DFT results

Formula, Space group, Functional, Remark, Total magnetic moment per formula unit [μB]
VFe, P4/mmm, mTASK, doubtful; another spin order may be lower, 1.68
ScGdTeO₆, "P321, No. 150", DFT (r2SCAN), the magnetic order is undecided, 7.00
Ni₆FeMn, "P4/mmm, No. 123", revTPSS, -, 10.19
PtCo₅Ni₆, "Pm, No. 6", DFT (r2SCAN), another spin order may be lower, 13.99
NaClO₂, "C2/c, No. 15", DFT (PBE), -, 0.00
LaEr2In, P4/mmm, DFT (PBEsol), another spin order may be lower, 4.95
Ta₂Te₂O₁₁, "Imm2, No. 44", DFT (r2SCAN), -, 0.00
CoRu₄, "R3̄m, No. 166", DFT (PBEsol), another spin order may be lower, 1.40